Computed values

Zr2Te4SeS (space group Pm) was studied in LDA (remark: doubtful: it includes the strain energy of another functional's geometry), where its E_mix (ref. ZrTe2S and ZrTe2Se, both P21/m) equals 0.169 meV/atom.